ordered In₀.₅Ga₀.₅As (P4̄m2), manganese interstitial migration, ordered zinc-blende, q = +2, unpaired electrons: 5 | HSE | migration barrier in the (0 0 1) plane 0.79 eV
Al₂O₃ (R3̄c), aluminum-vacancy-assisted migration of aluminum-site scandium, corundum, q = -3 | r²SCAN | three-dimensional migration energy 2.52 eV | highest transition-state energy among solute hops 2.33 eV